DFT results

AgC₆F₅ (Cmcm) by r2SCAN+rVV10 shifted to the HSE06 gap -> na(589 nm) 1.90, index of refraction along b at a wavelength of 589 nm 2.04, nc(589 nm) 1.65
Ho₅Re₂O₁₂ (C2/m) by r²SCAN -> modulus of elasticity in shear 84.1 GPa, E 219 GPa, Poisson ratio 0.30, density ρ 9.44 g/cm3, hydrostatic bulk modulus 186 GPa, AU 0.44
Na2LiAlI4 (I4/mmm) by HISS+SOC -> bulk elastic modulus 17 GPa
Ca3Mg4Ag4 (Immm) by r²SCAN -> formation energy from the elements -0.23 eV atom⁻¹